Mg3PtZn2 in P4/mmm by MACE-MPA-0 (machine-learned potential) => lowest ω_opt(Γ) (< 0 if imaginary) 82.28 cm⁻¹
AuAg₃In₂ in Pm by HSE06 => lowest ω_opt(Γ) (< 0 if imaginary) 43.33 cm⁻¹